DFT results

Within r2SCAN+rVV10, tetragonal Ag3Ga2InSe6 (I-4) is found to have a slope of Eg versus pressure of 38.8 meV/GPa, a calculated band gap volume deformation potential of -2.26 eV, a calculated direct-gap volume deformation potential aV of -2.26 eV and a bulk modulus B of 58.4 GPa. Within r2SCAN+rVV10, triclinic F9KTe2 (P-1) is found to have a slope of Eg versus pressure of 13.9 meV/GPa, a calculated band gap volume deformation potential of -0.33 eV, a calculated direct-gap volume deformation potential aV of -0.07 eV and a bulk modulus B of 23.8 GPa. Within DFT (r2SCAN), triclinic Ag2AlS4Sb (P1) is found to have a slope of Eg versus pressure of -86.2 meV/GPa, a calculated band gap volume deformation potential of 3.42 eV and a bulk modulus B of 39.7 GPa. Within r2SCAN+rVV10, tetragonal CH3LaO7S (P43) is found to have a slope of Eg versus pressure of 30.0 meV/GPa, a calculated band gap volume deformation potential of -1.39 eV, a calculated direct-gap volume deformation potential aV of -1.39 eV and a bulk modulus B of 46.4 GPa. tetragonal ordered Mg0.5Zn0.5SiP2 (I-4) was studied in DFT (r2SCAN), where its slope of Eg versus pressure equals -28.2 meV/GPa, its calculated band gap volume deformation potential equals 2.42 eV, its calculated direct-gap volume deformation potential aV equals 2.42 eV and its bulk modulus B equals 85.9 GPa. Within r2SCAN+U, Ba6Ni5O15 (R32) is found to have a slope of Eg versus pressure of -0.1 meV/GPa, a calculated band gap volume deformation potential of 0.01 eV, a calculated direct-gap volume deformation potential aV of 0.23 eV, a d ln μ/d ln V of the magnetic moment μ of 0.25 and a bulk modulus B of 108 GPa. Within r2SCAN+U, Ba3MnSn2O9 (P-3m1) is found to have a slope of Eg versus pressure of 49.9 meV/GPa, a calculated band gap volume deformation potential of -7.99 eV, a calculated direct-gap volume deformation potential aV of -8.00 eV, a d ln μ/d ln V of the magnetic moment μ of 0.75 and a bulk modulus B of 160 GPa. Within DFT (r2SCAN), Cs2Rb3IO6 (C2/m) is found to have a slope of Eg versus pressure of 135 meV/GPa, a calculated band gap volume deformation potential of -5.20 eV, a calculated direct-gap volume deformation potential aV of -4.94 eV and a bulk modulus B of 38.5 GPa. Within DFT (r2SCAN), Ba2LuBiO6 (R-3) is found to have a slope of Eg versus pressure of 47.3 meV/GPa, a calculated band gap volume deformation potential of -6.26 eV and a bulk modulus B of 132 GPa. Within DFT (r2SCAN), tetragonal F5LiTh (I41/a) is found to have a slope of Eg versus pressure of 43.2 meV/GPa, a calculated band gap volume deformation potential of -3.56 eV, a calculated direct-gap volume deformation potential aV of -3.40 eV and a bulk modulus B of 82.6 GPa. monoclinic N7NaP4 (C2/c) was studied in DFT (r2SCAN), where its slope of Eg versus pressure equals -16.8 meV/GPa, its calculated band gap volume deformation potential equals 1.91 eV, its calculated direct-gap volume deformation potential aV equals 2.30 eV and its bulk modulus B equals 114 GPa. MgV3O8 (C2/c) was studied in r2SCAN+U, where its slope of Eg versus pressure equals -21.1 meV/GPa, its calculated band gap volume deformation potential equals 2.17 eV, its calculated direct-gap volume deformation potential aV equals 2.30 eV, its d ln μ/d ln V of the magnetic moment μ equals 0.33 and its bulk modulus B equals 103 GPa.